{"compound": "gallium nitride (000-1) covered by ErPt2", "method": "DFT-r2SCAN", "interfacial energy per unit area (γ_int) [J/m^2]": 1.31}
{"compound": "F-terminated diamond(111) covered by titanium monosilicide", "method": "DFT-r2SCAN", "interfacial energy per unit area (γ_int) [J/m^2]": -3.58}
{"compound": "O-terminated diamond(110) covered by dizirconium silicide", "method": "DFT-r2SCAN", "interfacial energy per unit area (γ_int) [J/m^2]": -3.05}
{"compound": "PtSi on Si(001), with segregated Se", "method": "DFT-r2SCAN", "interfacial energy per unit area (γ_int) [J/m^2]": 0.71}
{"compound": "InAlP2(110) covered by Rh2Si", "method": "DFT-r2SCAN", "interfacial energy per unit area (γ_int) [J/m^2]": 0.49}
{"compound": "zinc oxide (000-1) covered by scandium antimonide", "method": "DFT-r2SCAN", "interfacial energy per unit area (γ_int) [J/m^2]": -3.31}
{"compound": "silicon(111) covered by VPt2", "method": "DFT-r2SCAN", "interfacial energy per unit area (γ_int) [J/m^2]": -0.51}
{"compound": "Nb on InAs(001)", "method": "DFT-r2SCAN", "interfacial energy per unit area (γ_int) [J/m^2]": -0.0672}
{"compound": "O-terminated diamond(001) covered by Nb3Ir", "method": "DFT-r2SCAN", "interfacial energy per unit area (γ_int) [J/m^2]": -3.60}
{"compound": "gallium phosphide (110) covered by rhodium germanide", "method": "DFT-r2SCAN", "interfacial energy per unit area (γ_int) [J/m^2]": 0.83}
{"compound": "InAlAs2(001) covered by LaZn4", "method": "DFT-r2SCAN", "interfacial energy per unit area (γ_int) [J/m^2]": -0.70}
{"compound": "In2AsP(110) covered by osmium", "method": "DFT-r2SCAN", "interfacial energy per unit area (γ_int) [J/m^2]": 1.35}
{"compound": "germanium(001) covered by Sc3In", "method": "DFT-r2SCAN", "interfacial energy per unit area (γ_int) [J/m^2]": -1.69}
{"compound": "zinc telluride (001) covered by ScGa", "method": "DFT-r2SCAN", "interfacial energy per unit area (γ_int) [J/m^2]": -0.62}
{"compound": "boron arsenide (001) covered by Pt7Cu", "method": "DFT-r2SCAN", "interfacial energy per unit area (γ_int) [J/m^2]": 0.48}
{"compound": "InGaAs2(001) covered by tantalum", "method": "DFT-r2SCAN", "interfacial energy per unit area (γ_int) [J/m^2]": 0.17}
{"compound": "VAu2 on AlGaN2(000-1)", "method": "DFT-r2SCAN", "interfacial energy per unit area (γ_int) [J/m^2]": 1.58}
{"compound": "zinc sulfide (001) covered by HfSn", "method": "DFT-r2SCAN", "interfacial energy per unit area (γ_int) [J/m^2]": -0.01}
{"compound": "ScPd3 on AlP(001)", "method": "DFT-r2SCAN", "interfacial energy per unit area (γ_int) [J/m^2]": 0.44}
{"compound": "Ti3AlC2 on AlGaAs2(001)", "method": "DFT-r2SCAN", "interfacial energy per unit area (γ_int) [J/m^2]": 0.10}
{"compound": "gallium nitride (000-1) covered by Ru2B3", "method": "DFT-r2SCAN", "interfacial energy per unit area (γ_int) [J/m^2]": 1.75}
{"compound": "zinc oxide (0001) covered by dicopper antimonide", "method": "DFT-r2SCAN", "interfacial energy per unit area (γ_int) [J/m^2]": 0.93}
{"compound": "indium arsenide (001) covered by TiPt3", "method": "DFT-r2SCAN", "interfacial energy per unit area (γ_int) [J/m^2]": 0.60}
{"compound": "α-Ga2O3(0001) covered by TaIr", "method": "DFT-r2SCAN", "interfacial energy per unit area (γ_int) [J/m^2]": 1.60}